Simulation summary

Q: What does r2SCAN+U give for FeLa2MgO6 (space group C2/m, monoclinic)?
A: The C44 is 76.4 GPa, the C55 is 80.5 GPa, the C66 is 48.5 GPa, the C15 is -26.5 GPa, the C25 is -4.9 GPa and the C35 is -13.2 GPa.

Task: estimate the r2SCAN result for Ba8N7Ni6 (space group C2/c, monoclinic).
Answer: C44 23.6 GPa, C55 24.6 GPa, C66 24.3 GPa, C15 -1.5 GPa, C25 -1.5 GPa and C35 -1.9 GPa

Q: What does r2SCAN give for Bi2La2O12Ti3 (space group Fmm2, orthorhombic)?
A: The C44 is 74.2 GPa, the C55 is 80.7 GPa and the C66 is 47.9 GPa.

Q: What does r2SCAN give for Sr4Si23 (space group Pm-3n)?
A: The C11 is 149 GPa, the C12 is 53.2 GPa and the C44 is 48.9 GPa.